Calculated properties

## Zn2Al7 [P-31m], (10-10) surface, 4.2 Å film
HSE06 results
average DOS within approximately ±0.2 eV of the Fermi level: 0.372 states/eV per atom

## GaAl2P3 [Cc]
r2SCAN with spin–orbit coupling results
intrinsic σ/τ along the most conductive axis at 900 K: 0.00010 ×10¹⁸ per Ω m s
relaxation-time-normalized conductivity at 900 K (undoped, second-highest principal value): 9.7e-05 ×10¹⁸ per Ω m s
σ_3/τ (undoped, 900 K): 9.6e-05 ×10¹⁸ per Ω m s

## Sr2CaHf3O9 [Pm, #6]
HSE06 results
calculated smallest direct gap: 5.937 eV

## C18H26K2N2O4S4 [P-1]
HSE06 results
calculated minimum direct band gap: 3.85 eV
calculated electronic band gap E_g with SOC included: 3.85 eV

## Sr2SnF8 [C2/m]
r2SCAN results
atomic volume: 15.8 A^3/atom

## Li4GdOsO6 [C2, #5], Os-189 Mossbauer data
r2SCAN results
δ(Os) relative to the ¹⁸⁹Ir source: -0.08 mm/s

## BaLaO [P4/nmm, #129]
HSE06 results
calculated band gap E_g: 0.00 eV

## P4/mmm TiAlN2(001) [rock salt (100)] on R3m InGaZnO4(11-20)
r2SCAN+rVV10 results
closest atomic contact across the interface: 1.79 Å
interface dipole (ID): -2.27 eV